formula	space group	functional	remark	result
TlTaF$_{6}$	R$\bar{3}$, no. 148	TM	-	unit-cell volume (hexagonal axes, 24 atoms) 614.4 Å³
Ag3Bi3ZrSe8	R-3m	r2SCAN+rVV10	-	unit cell volume (hexagonal axes, Z = 3) 1148 Å³
SnZn2HgS4	P-42m	HSE06	-	unit cell volume 195.8 Å³; number of formula units Z 1; volume per atom 24.48 Å³
ZrVS$_{4}$	P2/m, no. 10	rVV10	-	volume of the conventional unit cell (6 atoms) 122.3 Å³
monoclinic Ga$_{2}$O$_{3}$	-	SevenNet-0 (machine-learned potential)	-	cell volume 219.2 Å³; number of formula units Z 4
Ti$_{4}$Mo$_{2}$AlSn	R$\bar{3}$m, no. 166	SevenNet-l3i5 (machine-learned potential)	-	unit cell volume (hexagonal axes, 24 atoms) 392.2 Å³
B2 TiOs	-	r²SCAN	-	conventional cell volume 29.24 Å³; number of formula units Z 1
BaPd	Cmcm, no. 63	r²SCAN	-	volume of the unit cell (8 atoms) 244.8 Å³
BTaO$_{4}$	F$\bar{4}$3m, no. 216	PET-OMat-S (machine-learned potential)	-	unit cell volume 447.6 Å³; number of formula units Z 4
Cd5S4Te	R3m	Stillinger-Weber (force field)	-	volume of the unit cell (hexagonal axes) 793.8 Å³; number of formula units Z 3; volume per atom 26.46 Å³
CH$_{2}$ON$_{4}$	P4$_{1}$2$_{1}$2, no. 92	r2SCAN+rVV10	-	unit cell volume (Z = 4) 316.2 Å³
Ag$_{2}$Cu$_{3}$Zn	P4/mmm, no. 123	r2SCAN+rVV10	-	volume of the conventional unit cell (6 atoms) 81.24 Å³; volume per atom 13.54 Å³
Ga$_{8}$P$_{7}$Sb	I$\bar{4}$2m, no. 121	r²SCAN	-	unit cell volume (32 atoms) 677.9 Å³
Ba2ScPuO6	P-1	r²SCAN	-	unit cell volume 151.6 Å³; number of atoms in the cell 10
Pt	Cmcm, no. 63	optB88-vdW	-	volume of the conventional unit cell (4 atoms) 63.70 Å³
TaNb3C2P2	P3m1	PBEsol	-	conventional cell volume 106.4 Å³; number of formula units Z 1
LiAuBr$_{2}$	R$\bar{3}$m, no. 166	PBEsol+D3	doubtful: it relaxed to a cell whose proportions differ from the given one's by over 8%	volume of the conventional unit cell (hexagonal axes) 274.9 Å³; number of formula units Z 3; volume per atom 22.91 Å³
Hf$_{2}$TiSe$_{6}$	C2/m, no. 12	optB88-vdW	-	volume of the unit cell (18 atoms) 440.9 Å³
TaNb4N5	C2/m	optB88-vdW	-	volume of the unit cell (20 atoms) 219.6 Å³
WMoS4	P-3m1	GFN1-xTB (tight binding)	doubtful: it relaxed to a cell whose proportions differ from the given one's by over 8%	volume of the conventional unit cell (12 atoms) 207.5 Å³
NbAu$_{2}$Ag	R3m, no. 160	r²SCAN	-	volume of the unit cell (hexagonal axes, 12 atoms) 210.8 Å³; volume per atom 17.57 Å³
Sc$_{3}$YAl$_{8}$	P3m1, no. 156	r²SCAN	-	unit cell volume (12 atoms) 222.6 Å³
AlCrN$_{2}$	R$\bar{3}$m, no. 166	r²SCAN	-	volume of the unit cell (hexagonal axes, Z = 3) 103.0 Å³
SrMgAuSiGe	C222$_{1}$, no. 20	PET-OMat-S (machine-learned potential)	-	cell volume (20 atoms) 429.7 Å³
Mo$_{4}$SiGe	I422, no. 97	r2SCAN-L	-	cell volume (12 atoms) 179.9 Å³; volume per atom 14.99 Å³
In2AgZn	Pm	LDA	-	unit-cell volume 78.57 Å³; number of formula units Z 1
BaSeO$_{3}$	R3c, no. 161	r²SCAN	-	unit cell volume (hexagonal axes, 30 atoms) 490.8 Å³
TiCuAl$_{2}$	P4mm, no. 99	PET-OMat-S (machine-learned potential)	-	unit cell volume 59.98 Å³; number of formula units Z 1
ZrSiO4	I41/amd	vdW-DF3-opt2	-	unit cell volume (24 atoms) 264.2 Å³
CuTl$_{2}$	Fm$\bar{3}$m, no. 225	r²SCAN	-	unit cell volume 281.4 Å³; number of formula units Z 4
Y2BiO2	I4/mmm	r2SCAN+SOC	-	cell volume V 201.2 Å³; number of formula units Z 2; volume per atom 20.12 Å³
CsRb2ReO4	P-421m	PBEsol	-	volume of the conventional unit cell (16 atoms) 345.7 Å³; volume per atom 21.61 Å³